Calculated properties

At the B1WC level, Rb2K2SSe (#99) shows a lowest photon energy hν with α ≥ 10 μm⁻¹ of 3.820 eV, a reflectance (589 nm) of 10.43 %, a refractive index n (λ = 589 nm) of 1.954, an optical extinction coefficient at a wavelength of 589 nm of 0.000, a refractive index n (λ = 193 nm) of 1.578 and an optical extinction coefficient at a wavelength of 193 nm of 1.062.
At the HSE06 level, Mg3BN3 (#123) (under biaxial strain of +2% in the (001) plane) shows a lowest photon energy hν with α ≥ 10 μm⁻¹ of 4.604 eV, a reflectance (589 nm) of 12.45 %, a refractive index n (λ = 589 nm) of 2.090, an optical extinction coefficient at a wavelength of 589 nm of 0.032, a refractive index n (λ = 193 nm) of 2.370 and an optical extinction coefficient at a wavelength of 193 nm of 0.522.
At the PBEsol level, BaLi2SiO4 (#121) (under biaxial strain of +2% in the (100) plane) shows a lowest photon energy hν with α ≥ 10 μm⁻¹ of 5.882 eV, a reflectance (589 nm) of 8.991 %, a refractive index n (λ = 589 nm) of 1.857, an optical extinction coefficient at a wavelength of 589 nm of 0.000, a refractive index n (λ = 193 nm) of 2.449 and an optical extinction coefficient at a wavelength of 193 nm of 0.280.
In experiments on unstrained CuCN (orthorhombic, C2221), the refractive index is 1.73 (at 589 nm, least principal value). According to r²SCAN+D3(BJ), CuCN (#183) (lattice fixed to that of AuCN) has a lowest photon energy hν with α ≥ 10 μm⁻¹ of 2.322 eV, a reflectance (589 nm) of 20.63 %, a refractive index n (λ = 589 nm) of 2.612, an optical extinction coefficient at a wavelength of 589 nm of 0.342, a refractive index n (λ = 193 nm) of 2.151 and an optical extinction coefficient at a wavelength of 193 nm of 0.772.
According to LAK, radium platinum chloride (RaPtCl6) (#166) has a lowest photon energy hν with α ≥ 10 μm⁻¹ of 2.925 eV, a reflectance (589 nm) of 15.16 %, a refractive index n (λ = 589 nm) of 2.276, an optical extinction coefficient at a wavelength of 589 nm of 0.001, a refractive index n (λ = 193 nm) of 1.355 and an optical extinction coefficient at a wavelength of 193 nm of 0.546.
At the r2SCAN level, SrHfIrAl intermetallic (#216) shows a lowest photon energy hν with α ≥ 10 μm⁻¹ of 1.536 eV, a reflectance (589 nm) of 59.62 %, a refractive index n (λ = 589 nm) of 5.363, an optical extinction coefficient at a wavelength of 589 nm of 3.555, a refractive index n (λ = 193 nm) of 1.521 and an optical extinction coefficient at a wavelength of 193 nm of 2.277.
At the r²SCAN+D3(BJ) level, SiH4 (#15) (2 GPa) shows a lowest photon energy hν with α ≥ 10 μm⁻¹ of 6.875 eV, a reflectance (589 nm) of 7.792 %, a refractive index n (λ = 589 nm) of 1.774, an optical extinction coefficient at a wavelength of 589 nm of 0.000, a refractive index n (λ = 193 nm) of 2.438 and an optical extinction coefficient at a wavelength of 193 nm of 0.035.